DFT results

Q: What does r2SCAN+D3(BJ) give for Cs2NaAsBr5Cl in I4mm (remark: doubtful: it includes the strain energy of another functional's geometry)?
A: The excess enthalpy over a mechanical mixture of Fm-3m Cs2NaAsBr6 and Fm-3m Cs2NaAsCl6 is 2.334 meV/atom.